Calculated properties

V2Ni9Zn (space group P4/mmm, No. 123) was studied in r2SCAN, where its lightness (L*) equals 87, its CIELAB a* (+ red, − green) equals -1, its CIELAB b* equals 0.00 and its chroma C* equals 1.
Mg4Ag5Au (space group C2/m) was studied in r2SCAN, where its lightness (L*) equals 89, its CIELAB a* (+ red, − green) equals 0.00, its CIELAB b* equals -3 and its chroma C* equals 3.
Within r2SCAN, ZrSiSb2 (space group Pm, No. 6) is found to have a lightness (L*) of 79, a CIELAB a* (+ red, − green) of 2, a CIELAB b* of 1 and a chroma C* of 2.
Zn16Al13 (space group I-43m, No. 217) was studied in r2SCAN, where its lightness (L*) equals 95, its CIELAB a* (+ red, − green) equals 0.00, its CIELAB b* equals 0.00 and its chroma C* equals 1.
IrPdGe2 (space group Pmc21) was studied in r2SCAN, where its lightness (L*) equals 77, its CIELAB a* (+ red, − green) equals -2, its CIELAB b* equals 1 and its chroma C* equals 2.
Within r2SCAN, Mo2Ni5Pt2 (space group C2/m) is found to have a lightness (L*) of 86, a CIELAB a* (+ red, − green) of -1, a CIELAB b* of 1 and a chroma C* of 1.
Within r2SCAN, Mg3Au4Ge (space group R-3m, No. 166) is found to have a lightness (L*) of 91, a CIELAB a* (+ red, − green) of 0.00, a CIELAB b* of -1 and a chroma C* of 1.
HfTi2AlC (space group P4/mmm, No. 123) was studied in r2SCAN, where its lightness (L*) equals 76, its CIELAB a* (+ red, − green) equals 0.00, its CIELAB b* equals -4 and its chroma C* equals 4.
NdRe2 (space group P63/mmc, No. 194) was studied in r2SCAN, where its lightness (L*) equals 83, its CIELAB a* (+ red, − green) equals -1, its CIELAB b* equals 4 and its chroma C* equals 4.
bcc Ra was studied in r2SCAN, where its lightness (L*) equals 84, its CIELAB a* (+ red, − green) equals -8, its CIELAB b* equals 3 and its chroma C* equals 8.
Within r2SCAN, YPd4CuAl2 (space group R-3m, No. 166) is found to have a lightness (L*) of 79, a CIELAB a* (+ red, − green) of 5, a CIELAB b* of 6 and a chroma C* of 8.
Y4MgRu2Cu (space group R-3m, No. 166) was studied in r2SCAN, where its lightness (L*) equals 75, its CIELAB a* (+ red, − green) equals -2, its CIELAB b* equals 2 and its chroma C* equals 3.
BaAu2Ga6 (space group P4/mmm, No. 123) was studied in r2SCAN, where its lightness (L*) equals 88, its CIELAB a* (+ red, − green) equals 1, its CIELAB b* equals -1 and its chroma C* equals 2.
Ca4ZnTa3N8 (space group R-3m, No. 166) was studied in r2SCAN, where its lightness (L*) equals 57, its CIELAB a* (+ red, − green) equals -4, its CIELAB b* equals -8 and its chroma C* equals 9.
Ca4Al2N (space group I41/amd, No. 141) was studied in r2SCAN, where its lightness (L*) equals 73, its CIELAB a* (+ red, − green) equals 0.00, its CIELAB b* equals -6 and its chroma C* equals 6.
Within r²SCAN+rVV10, TaMoTe4 (space group Pmn21, No. 31) is found to have a lightness (L*) of 68, a CIELAB a* (+ red, − green) of 1, a CIELAB b* of -2 and a chroma C* of 2.
Within r2SCAN, Ca4In3Ge (space group P4/mmm, No. 123) is found to have a lightness (L*) of 83, a CIELAB a* (+ red, − green) of 4, a CIELAB b* of 11 and a chroma C* of 12.
PrCo2Ge2 (space group I4/mmm, No. 139) was studied in r2SCAN, where its lightness (L*) equals 72, its CIELAB a* (+ red, − green) equals -2 and its CIELAB b* equals 4.
Ca2MgAu6 (space group P-3m1, No. 164) was studied in r2SCAN, where its lightness (L*) equals 88, its CIELAB a* (+ red, − green) equals -3, its CIELAB b* equals 10 and its chroma C* equals 10.
CuSc5S4 (space group C2/m) was studied in r2SCAN, where its lightness (L*) equals 77, its CIELAB a* (+ red, − green) equals 0.00, its CIELAB b* equals 26 and its chroma C* equals 26.